Calculated properties

Task: estimate the r2SCAN meta-GGA result for In4RuMg (I4/mcm, #140).
Answer: mean interband ε2 from 800 to 2500 nm 36

Task: estimate the r2SCAN+rVV10 result for LaSCl (P21/c).
Answer: electrons per atom (filled shells, La 5d) 1.7, electrons per atom (filled shells, La 4f) 0.2, band centre from the valence band top (filled shells, La 4f) -1.27 eV, electrons per atom (filled shells, S 3p) 4.7, band centre from the valence band top (filled shells, S 3p) -1.21 eV and electrons per atom (filled shells, Cl 3p) 5.5